DFT-PBE run on Sr₂CoGa₃ (space group P6₃/mmc) (remark: other calculations of this phase find no net moment) finished: magnetic moment = 0.68 μB/formula unit
DFT (r2SCAN) run on Ba₂CeAg₅S₆ (space group C2/m) finished: net moment per formula unit = 1.00 μB
DFT (LDA) run on La4FeSb2S10 (space group Pbcm) (remark: in its own antiferromagnetic order) finished: net magnetic moment = 0.00 μB per formula unit
hybrid DFT (HSE06) run on Ag2CuAsS4 (space group I-4) finished: net magnetic moment = 0.00 μB per formula unit
DFT-PBEsol run on MgIrRuFeC (space group Pmmm) (remark: not the ground state) finished: net magnetic moment = 1.78 μB/formula unit
DFT (r2SCAN) run on Ta₅MoC₄ (space group P4mm) finished: M_tot per f.u. = 0.00 μB
optB88-vdW run on Ta₂CrRh₉ (space group P-3m1) (remark: another spin order may be lower) finished: magnetic moment per formula unit = 1.43 μB
DFT (r2SCAN) run on BaRuTeO₆ (space group P312) (remark: other calculations of this phase find no net moment) finished: magnetic moment per formula unit = 2.00 μB
DFT (r2SCAN) run on Y2ZnRuO6 (space group P21/m) (remark: the magnetic order is undecided) finished: net moment = 2.0 μB/formula unit
PBEsol+SOC run on Mn₃ZnGe₂ (space group P6/mmm) (remark: another spin order may be lower) finished: net magnetic moment = 4.81 μB per formula unit
r2SCAN+U run on Rb₂MnF₅ (space group P4/mmm) finished: magnetic moment per formula unit = 0.00 μB
hybrid DFT (HSE06) run on BiHfSbO6 (space group P312) finished: total spin moment per formula unit = 0.00 μB